Calculated properties

V2PdPt [P4/mmm]
functional: r2SCAN
ρλ along the worst axis: 10.4 ×10⁻¹⁶ Ω m²